{"formula": "HoBi2O4Cl", "sg": "P4/mmm", "xc": "DFT-HSE06", "remark": "4f levels left out", "computed smallest valence-to-conduction band separation at the same k-point [eV]": 2.78, "computed band-gap energy (incl. SOC) [eV]": 2.27, "computed SOC-corrected minimum direct gap [eV]": 2.63}
{"formula": "PtTi3O8", "sg": "P-421m", "case": "temperature: 300", "xc": "r²SCAN+U", "maximum directional κL at 300 K from the r2SCAN+U phonon Boltzmann transport equation [W/m·K]": 8.59, "average κL at 300 K without isotope scattering (r2SCAN+U, phonon BTE) [W/m·K]": 6.98, "four-phonon contribution to the total scattering rate of heat-carrying phonons at 300 K (BTE, r2SCAN+U) [%]": 8.1, "mean free path at which the normalized cumulative κph reaches 0.5 at 300 K in r²SCAN+U BTE calculations [nm]": 27.2, "BTE-calculated LTC along the a axis at 300 K using r2SCAN+U [W/m·K]": 8.59, "κ_lat,b (300 K, BTE, r²SCAN+U) [W/m·K]": 8.59}
{"formula": "Mg2InSbN4", "sg": "Pmn21", "case": "iron on the magnesium site (Fe_Mg)", "xc": "r²SCAN with HSE06 band edges", "remark": "further charges may be stable", "trap depth Ec − Et (+2/+1) [eV]": 2.13}
{"formula": "barium ruthenium phosphide (Ba3Ru2P4)", "sg": "C2/c", "xc": "DFT-r2SCAN", "cell volume per atom [Å^3/atom]": 26}